At the r2SCAN+rVV10 level, La4Y3ScSe8 (#166) shows an absorption of a small sphere in water (400 to 700 nm) of 42 μm²/μm³ and an absorption of a small sphere in water (700 to 1350 nm) of 12 μm²/μm³. According to r²SCAN, La2Ni2Zn (#71) has an absorption of a small sphere in water (400 to 700 nm) of 14 μm²/μm³ and an absorption of a small sphere in water (700 to 1350 nm) of 4.6 μm²/μm³. According to r²SCAN, Ca2CuGe3 (P6/mmm) has an absorption of a small sphere in water (400 to 700 nm) of 8.9 μm²/μm³ and an absorption of a small sphere in water (700 to 1350 nm) of 8.2 μm²/μm³. At the r²SCAN level, Y2Mo2Ge2C (#12) shows an absorption of a small sphere in water (400 to 700 nm) of 13 μm²/μm³ and an absorption of a small sphere in water (700 to 1350 nm) of 5.1 μm²/μm³. According to r²SCAN, Sr2CuIn8 (#123) has an absorption of a small sphere in water (400 to 700 nm) of 12 μm²/μm³ and an absorption of a small sphere in water (700 to 1350 nm) of 2.4 μm²/μm³. According to r²SCAN, Sc2NiIrGa4 (#38) has an absorption of a small sphere in water (400 to 700 nm) of 16 μm²/μm³ and an absorption of a small sphere in water (700 to 1350 nm) of 5.8 μm²/μm³. At the r²SCAN level, Ti2TaB6 (#191) shows an absorption of a small sphere in water (400 to 700 nm) of 15 μm²/μm³ and an absorption of a small sphere in water (700 to 1350 nm) of 6.3 μm²/μm³. According to r²SCAN, Ca2Ga3Ge (Cm) has an absorption of a small sphere in water (400 to 700 nm) of 11 μm²/μm³ and an absorption of a small sphere in water (700 to 1350 nm) of 4.9 μm²/μm³. At the r²SCAN level, Ca2TaIr4Ga3 (P-4m2) shows an absorption of a small sphere in water (400 to 700 nm) of 16 μm²/μm³ and an absorption of a small sphere in water (700 to 1350 nm) of 5.2 μm²/μm³. According to r²SCAN, Ni2CoGe (#139) has an absorption of a small sphere in water (400 to 700 nm) of 17 μm²/μm³ and an absorption of a small sphere in water (700 to 1350 nm) of 3.7 μm²/μm³. According to r2SCAN+rVV10, AuSb4Te7 (#164) has an absorption of a small sphere in water (400 to 700 nm) of 7.1 μm²/μm³ and an absorption of a small sphere in water (700 to 1350 nm) of 2.1 μm²/μm³. At the r2SCAN+rVV10 level, Rb3Ag2HgCl9 (P-3m1) shows an absorption of a small sphere in water (400 to 700 nm) of 5.6 μm²/μm³ and an absorption of a small sphere in water (700 to 1350 nm) of 36 μm²/μm³. At the r²SCAN level, MgMoPt2 (#123) shows an absorption of a small sphere in water (400 to 700 nm) of 13 μm²/μm³ and an absorption of a small sphere in water (700 to 1350 nm) of 3.7 μm²/μm³. At the r²SCAN level, La2ScPd4Al3 (P-4m2) shows an absorption of a small sphere in water (400 to 700 nm) of 25 μm²/μm³ and an absorption of a small sphere in water (700 to 1350 nm) of 5.8 μm²/μm³. At the r²SCAN level, Mg4NiAg3 (#123) shows an absorption of a small sphere in water (400 to 700 nm) of 14 μm²/μm³ and an absorption of a small sphere in water (700 to 1350 nm) of 3.6 μm²/μm³. According to r²SCAN, K2Pd3Tl (#166) has an absorption of a small sphere in water (400 to 700 nm) of 22 μm²/μm³ and an absorption of a small sphere in water (700 to 1350 nm) of 7.4 μm²/μm³. According to r²SCAN, Sc4TiAl3 (P4/mmm) has an absorption of a small sphere in water (400 to 700 nm) of 15 μm²/μm³ and an absorption of a small sphere in water (700 to 1350 nm) of 3.8 μm²/μm³. At the r²SCAN level, filled skutterudite YbCo4P12 shows an absorption of a small sphere in water (400 to 700 nm) of 4.5 μm²/μm³ and an absorption of a small sphere in water (700 to 1350 nm) of 5.4 μm²/μm³. According to r²SCAN, Li6Au5Zn (#12) has an absorption of a small sphere in water (400 to 700 nm) of 18 μm²/μm³ and an absorption of a small sphere in water (700 to 1350 nm) of 2.4 μm²/μm³. At the r2SCAN+rVV10 level, Hg3Tl4O2 (#12) shows an absorption of a small sphere in water (400 to 700 nm) of 13 μm²/μm³ and an absorption of a small sphere in water (700 to 1350 nm) of 2.9 μm²/μm³. According to r²SCAN, Zr2Ni7 (#12) has an absorption of a small sphere in water (400 to 700 nm) of 13 μm²/μm³ and an absorption of a small sphere in water (700 to 1350 nm) of 3.7 μm²/μm³. According to r²SCAN, Ba2Zn3Ga (#8) has an absorption of a small sphere in water (400 to 700 nm) of 19 μm²/μm³ and an absorption of a small sphere in water (700 to 1350 nm) of 5.7 μm²/μm³. At the r²SCAN level, Ta3Rh2Pt3 (#71) shows an absorption of a small sphere in water (400 to 700 nm) of 10 μm²/μm³ and an absorption of a small sphere in water (700 to 1350 nm) of 4.9 μm²/μm³. At the r²SCAN level, MgMo4Ir5 (#123) shows an absorption of a small sphere in water (400 to 700 nm) of 8.6 μm²/μm³ and an absorption of a small sphere in water (700 to 1350 nm) of 3.4 μm²/μm³. At the r²SCAN level, Mg2NiPt (#139) shows an absorption of a small sphere in water (400 to 700 nm) of 20 μm²/μm³ and an absorption of a small sphere in water (700 to 1350 nm) of 4.4 μm²/μm³. At the r²SCAN level, PrPdHg (#189) shows an absorption of a small sphere in water (400 to 700 nm) of 18 μm²/μm³ and an absorption of a small sphere in water (700 to 1350 nm) of 6.9 μm²/μm³. At the r²SCAN level, CaFeRuSi2 (#119) shows an absorption of a small sphere in water (400 to 700 nm) of 16 μm²/μm³ and an absorption of a small sphere in water (700 to 1350 nm) of 5.9 μm²/μm³. According to r2SCAN+rVV10, SrLa2GeN (#123) has an absorption of a small sphere in water (400 to 700 nm) of 14 μm²/μm³ and an absorption of a small sphere in water (700 to 1350 nm) of 9.0 μm²/μm³. At the r²SCAN level, Li2Nd2Si3 (#63) shows an absorption of a small sphere in water (400 to 700 nm) of 14 μm²/μm³ and an absorption of a small sphere in water (700 to 1350 nm) of 5.3 μm²/μm³. According to r²SCAN, Sc8GeP3Se4 (#166) has an absorption of a small sphere in water (400 to 700 nm) of 14 μm²/μm³ and an absorption of a small sphere in water (700 to 1350 nm) of 11 μm²/μm³. At the r²SCAN level, Mg2Ir3Si (Cmmm) shows an absorption of a small sphere in water (400 to 700 nm) of 16 μm²/μm³ and an absorption of a small sphere in water (700 to 1350 nm) of 8.1 μm²/μm³. At the r²SCAN level, Co2Pt3Zn (P4/mmm) shows an absorption of a small sphere in water (400 to 700 nm) of 13 μm²/μm³ and an absorption of a small sphere in water (700 to 1350 nm) of 4.6 μm²/μm³.